crystal & symmetry & case & theory & remark & result \\
\hline
Zr3O3N2 & Cmcm & S atom occupying a N lattice site, at the chemical potential limit most favorable to the defect & r²SCAN with HSE06 band edges & - & formation energy with Fermi level at valence band top (charge -1) 6.94 eV; formation energy with Fermi level at valence band top (charge -2) 11.17 eV; formation energy with Fermi level at valence band top (charge -3) 14.25 eV \\
orthorhombic BiSbSe3 & - & Ni atom occupying a Sb lattice site, at the chemical potential limit most favorable to the defect & r²SCAN+rVV10 with HSE06 band edges & - & formation energy with Fermi level at valence band top (charge +1) 1.21 eV; formation energy with Fermi level at valence band top (charge 0) 1.45 eV; formation energy with Fermi level at valence band top (charge -1) 1.76 eV; formation energy with Fermi level at valence band top (charge -2) 3.21 eV; formation energy with Fermi level at valence band top (charge -3) 4.46 eV \\
indium tribromide & R-3 & In self-interstitial, at the chemical potential limit most favorable to the defect & r²SCAN+rVV10 with HSE06 band edges & further charges may be stable & formation energy with Fermi level at valence band top (charge +3) -5.10 eV; formation energy with Fermi level at valence band top (charge +2) -3.36 eV; formation energy with Fermi level at valence band top (charge +1) -1.52 eV; formation energy with Fermi level at valence band top (charge 0) 1.71 eV; formation energy with Fermi level at valence band top (charge -1) 4.87 eV \\
SrLuCuS3 & Cmcm & Lu vacancy, in the growth that favours it most & r²SCAN with HSE06 band edges & - & formation energy with Fermi level at valence band top (charge -3) 4.46 eV \\
tetragonal barium molybdate(VI) & - & O self-interstitial, at the chemical potential limit most favorable to the defect & r²SCAN with HSE06 band edges & - & formation energy with Fermi level at valence band top (charge -2) 8.82 eV \\
Sr3Mg2Cu2As4 & P-3m1 & Pm on Sr's site, site 1a at 0 0 0, in the growth that favours it most & r²SCAN with HSE06 band edges & - & formation energy with Fermi level at valence band top (charge +1) 0.50 eV; formation energy with Fermi level at valence band top (charge 0) 1.16 eV; formation energy with Fermi level at valence band top (charge -1) 2.09 eV \\
Ag2P3 & C2/m & Ag vacancy, 4h site at (0, 0.1, 0.5), under the most favorable growth conditions for the defect & r²SCAN with HSE06 band edges & - & formation energy with Fermi level at valence band top (charge +1) 1.34 eV; formation energy with Fermi level at valence band top (charge -1) 1.31 eV \\
β-plumbous oxide & Pbcm & S atom occupying an O lattice site, at the chemical potential limit most favorable to the defect & r²SCAN+rVV10 with HSE06 band edges & further charges may be stable & formation energy with Fermi level at valence band top (charge +4) -1.59 eV; formation energy with Fermi level at valence band top (charge +3) -0.99 eV; formation energy with Fermi level at valence band top (charge +2) -0.69 eV; formation energy with Fermi level at valence band top (charge 0) 1.06 eV; formation energy with Fermi level at valence band top (charge -2) 7.93 eV \\
diamond-cubic Ge & Fd-3m & interstitial Cl, in the growth that favours it most & r²SCAN with HSE06 band edges & - & formation energy with Fermi level at valence band top (charge +1) 2.76 eV; formation energy with Fermi level at valence band top (charge 0) 3.52 eV; formation energy with Fermi level at valence band top (charge -1) 4.41 eV \\
Sr7GeN6 & Pbcn & Ge vacancy, host decomposition products as atomic reservoirs & r²SCAN with HSE06 band edges & - & formation energy with Fermi level at valence band top (charge -3) 9.55 eV; formation energy with Fermi level at valence band top (charge -4) 11.18 eV \\
hexagonal magnesium boronitride & - & N-on-B antisite defect, at the chemical potential limit most favorable to the defect & r²SCAN with HSE06 band edges & - & formation energy with Fermi level at valence band top (charge +2) 2.81 eV; formation energy with Fermi level at valence band top (charge +1) 3.25 eV; formation energy with Fermi level at valence band top (charge 0) 3.78 eV; formation energy with Fermi level at valence band top (charge -1) 6.12 eV \\
dicalcium plumbide & Pnma & Sb atom occupying a Pb lattice site, at the chemical potential limit most favorable to the defect & r²SCAN with HSE06 band edges & further charges may be stable & formation energy with Fermi level at valence band top (charge +1) 0.04 eV; formation energy with Fermi level at valence band top (charge 0) 0.39 eV \\
Cu2CdGeSe2S2 & Fmm2 & Cd vacancy, at the chemical potential limit most favorable to the defect & r²SCAN with HSE06 band edges & - & formation energy with Fermi level at valence band top (charge 0) 2.01 eV; formation energy with Fermi level at valence band top (charge -1) 2.06 eV; formation energy with Fermi level at valence band top (charge -2) 2.27 eV \\
ordered Cd0.8Zn0.2S & R3m & Cr atom occupying a Zn lattice site, at the chemical potential limit most favorable to the defect & r²SCAN with HSE06 band edges & further charges may be stable & formation energy with Fermi level at valence band top (charge +2) -0.44 eV; formation energy with Fermi level at valence band top (charge +1) -0.31 eV; formation energy with Fermi level at valence band top (charge 0) 0.63 eV; formation energy with Fermi level at valence band top (charge -1) 3.18 eV \\
bismuth(III) iodide & P-31m & I self-interstitial, host decomposition products as atomic reservoirs & r²SCAN+rVV10 with HSE06 band edges & - & formation energy with Fermi level at valence band top (charge +1) 0.55 eV; formation energy with Fermi level at valence band top (charge 0) 2.21 eV; formation energy with Fermi level at valence band top (charge -1) 3.65 eV \\
La2SnS5 & Pbam & N atom occupying a S lattice site, Wyckoff site 4g, x = 0.19, y = 0.07, z = 0, growth conditions minimizing the defect's E_form & r²SCAN with HSE06 band edges & - & formation energy with Fermi level at valence band top (charge +1) 2.19 eV; formation energy with Fermi level at valence band top (charge 0) 2.78 eV; formation energy with Fermi level at valence band top (charge -1) 3.85 eV \\
Ca3Ga2N4 & C2/c & Mg atom occupying a Ga lattice site, at the chemical potential limit most favorable to the defect & r²SCAN with HSE06 band edges & further charges may be stable & formation energy with Fermi level at valence band top (charge 0) 1.45 eV; formation energy with Fermi level at valence band top (charge -1) 1.78 eV \\
ordered InAs0.75P0.25 & Pmm2 & Mg atom occupying an In lattice site, 1b site (0, 0.5, 0.02), under growth conditions most favorable to the defect & r²SCAN+rVV10 with HSE06 band edges & - & formation energy with Fermi level at valence band top (charge 0) 0.93 eV; formation energy with Fermi level at valence band top (charge -1) 0.95 eV \\
marcasite-type RuTe2 & Pnnm & Ru vacancy, in the growth that favours it most & r²SCAN with HSE06 band edges & further charges may be stable & formation energy with Fermi level at valence band top (charge -2) 1.85 eV \\
2H-gallium monophosphide & - & P-on-Ga antisite defect, at the chemical potential limit most favorable to the defect & r²SCAN with HSE06 band edges & - & formation energy with Fermi level at valence band top (charge +2) 0.11 eV; formation energy with Fermi level at valence band top (charge +1) 0.96 eV; formation energy with Fermi level at valence band top (charge 0) 1.94 eV; formation energy with Fermi level at valence band top (charge -1) 3.74 eV \\
BaAlNbO5 & C2/c & interstitial H, in the growth that favours it most & r²SCAN with HSE06 band edges & - & formation energy with Fermi level at valence band top (charge +1) -2.49 eV; formation energy with Fermi level at valence band top (charge 0) 1.29 eV; formation energy with Fermi level at valence band top (charge -1) 5.69 eV \\
magnesium methanide & Fm-3m & Er atom occupying a Mg lattice site, at the chemical potential limit most favorable to the defect & r²SCAN with HSE06 band edges & - & formation energy with Fermi level at valence band top (charge +1) -0.14 eV; formation energy with Fermi level at valence band top (charge 0) 1.25 eV \\
CdIn2GeAs4 & I-42m & interstitial H, at the chemical potential limit most favorable to the defect & r²SCAN+rVV10 with HSE06 band edges & - & formation energy with Fermi level at valence band top (charge +1) 1.04 eV; formation energy with Fermi level at valence band top (charge 0) 1.50 eV; formation energy with Fermi level at valence band top (charge -1) 2.55 eV \\
ordered Mg0.75Cd0.25Te & P-4m2 & Cd-on-Mg antisite defect, Wyckoff position 2f (0.5, 0.5, 0.25), growth conditions most favorable for the defect & r²SCAN+rVV10 with HSE06 band edges & - & formation energy with Fermi level at valence band top (charge +2) 0.70 eV; formation energy with Fermi level at valence band top (charge 0) 0.02 eV; formation energy with Fermi level at valence band top (charge -1) 3.46 eV; formation energy with Fermi level at valence band top (charge -2) 6.35 eV \\
Ti3GeO8 & C222 & Sb on Ge's site, in the growth that favours it most & r²SCAN with HSE06 band edges & further charges may be stable & formation energy with Fermi level at valence band top (charge +1) -2.97 eV \\
Li2HPO3·H2O & P21/c & H self-interstitial, host decomposition products as atomic reservoirs & r²SCAN+rVV10 with HSE06 band edges & - & formation energy with Fermi level at valence band top (charge +1) -3.06 eV; formation energy with Fermi level at valence band top (charge 0) 2.10 eV; formation energy with Fermi level at valence band top (charge -1) 5.70 eV \\
Sr3Al3Ge2SbO14 & P321 & Si atom occupying an Al lattice site, at the chemical potential limit most favorable to the defect & r²SCAN with HSE06 band edges & - & formation energy with Fermi level at valence band top (charge +1) -2.95 eV; formation energy with Fermi level at valence band top (charge -1) 5.98 eV \\
AgSnO(AsO4) & C2/c & As vacancy, host decomposition products as atomic reservoirs & r²SCAN with HSE06 band edges & further charges may be stable & formation energy with Fermi level at valence band top (charge +1) 6.37 eV; formation energy with Fermi level at valence band top (charge 0) 6.77 eV; formation energy with Fermi level at valence band top (charge -1) 7.79 eV; formation energy with Fermi level at valence band top (charge -2) 8.70 eV; formation energy with Fermi level at valence band top (charge -3) 11.00 eV; formation energy with Fermi level at valence band top (charge -4) 13.89 eV \\
AgCuAl2Te4 & I-4 & Mg on Al's site, site 2d at 0 0.5 0.75, in the growth that favours it most & r²SCAN+rVV10 with HSE06 band edges & - & formation energy with Fermi level at valence band top (charge 0) 0.81 eV; formation energy with Fermi level at valence band top (charge -1) 0.89 eV \\
Mg2In2Se5 & P-3m1 & In-on-Mg antisite defect, at the chemical potential limit most favorable to the defect & r²SCAN+rVV10 with HSE06 band edges & - & formation energy with Fermi level at valence band top (charge +1) -1.29 eV; formation energy with Fermi level at valence band top (charge 0) 0.15 eV \\
Na5Nd4Si4O16F & I-4 & O vacancy, Wyckoff site 8g, x = 0.05, y = 0.18, z = 0.22, growth conditions minimizing the defect's E_form & r²SCAN with HSE06 band edges & further charges may be stable & formation energy with Fermi level at valence band top (charge +2) -6.28 eV; formation energy with Fermi level at valence band top (charge +1) -2.14 eV; formation energy with Fermi level at valence band top (charge 0) 1.03 eV \\
skutterudite iridium triphosphide & - & N atom occupying a P lattice site, at the chemical potential limit most favorable to the defect & r²SCAN with HSE06 band edges & - & formation energy with Fermi level at valence band top (charge 0) 3.04 eV; formation energy with Fermi level at valence band top (charge -1) 3.13 eV; formation energy with Fermi level at valence band top (charge -2) 3.63 eV \\